Sc2MgZr (R3m); r2SCAN; magnetisation: 0.016 T; spin polarisation at Fermi level: 4 %
tetragonal Cs4Sc6CCl13 (I41/amd, tetragonal); r2SCAN+rVV10; magnetisation: 0.020 T; spin polarisation at Fermi level: -95 %